AlAsO4 (I-4); r²SCAN; unit cell volume: 195.6 Å³; number of atoms in the cell: 12; volume per atom: 16.30 Å³
HfZr2Pt2NiAl3 (Amm2); SevenNet-l3i5 (machine-learned potential); volume of the unit cell (18 atoms): 311.3 Å³
Ga3InP3Sb (P3m1); r²SCAN; unit-cell volume: 189.4 Å³; number of atoms in the cell: 8
WReSe4 (P-6m2); PBE+D3(BJ); volume of the conventional unit cell (6 atoms): 117.8 Å³
Ir6LiMn (Fm-3m); r²SCAN; volume of the conventional unit cell (Z = 4): 437.8 Å³; volume per atom: 13.68 Å³
AgCu4Nb (F-43m); r2SCAN-L; unit cell volume (Z = 4): 325.9 Å³; volume per atom: 13.58 Å³
RhSb16Si7Zn8 (I-4); HSEsol; volume of the conventional unit cell: 1706 Å³; number of atoms in the cell: 64
BC2Pt2 (I4/mmm); r²SCAN; unit cell volume: 105.8 Å³; number of formula units Z: 2
Cs2Se2Zn (I4/mmm); r2SCAN+rVV10; unit cell volume (10 atoms): 444.3 Å³
Ce2Ge5Ir3 (Ibam); r²SCAN; unit-cell volume: 740.8 Å³; number of atoms in the cell: 40; volume per atom: 18.52 Å³
LiZn2ScS4 (P3m1); r2SCAN+rVV10; volume of the unit cell (8 atoms): 149.2 Å³
MgRh2 (Fd-3m); PET-OMat-S (machine-learned potential); unit cell volume: 388.2 Å³; number of atoms in the cell: 24
Cl4ErH2Pr (P-6m2); r2SCAN+rVV10; volume of the conventional unit cell (Z = 1): 163.0 Å³; volume per atom: 20.37 Å³
TaVW2 (Fm-3m); r²SCAN; conventional cell volume (Z = 4): 250.6 Å³
In2P3S3Tl3 (Pmm2); MS1; volume of the unit cell: 311.8 Å³; number of atoms in the cell: 11
In2PSb (P3m1); GGA-PBEsol; unit-cell volume: 118.9 Å³; number of atoms in the cell: 4
Lu2S3 (Pnma); PET-OMat-S (machine-learned potential); volume of the unit cell (20 atoms): 407.0 Å³
GeOSr3 (Pnma); GGA-PBEsol; volume of the conventional unit cell: 505.3 Å³; number of formula units Z: 4; volume per atom: 25.27 Å³
L12 Au3Pd (Pm-3m); PBE0; volume of the unit cell (Z = 1): 67.68 Å³; volume per atom: 16.92 Å³
ilmenite-type LiNbO3 (R-3); r²SCAN; unit cell volume (hexagonal axes): 334.2 Å³; number of formula units Z: 6
Nb2TaTi4 (P-1); r²SCAN; unit cell volume: 122.9 Å³; number of formula units Z: 1
Al7NP6 (R3m); MACE-MPA-0 (machine-learned potential); cell volume (hexagonal axes): 808.4 Å³; number of formula units Z: 3; volume per atom: 19.25 Å³
CuF9K3Zn2 (C2/m); r2SCAN+U; unit cell volume: 396.3 Å³; number of formula units Z: 2
AlAs2Li3 (Ibam); r²SCAN; unit-cell volume (24 atoms): 427.9 Å³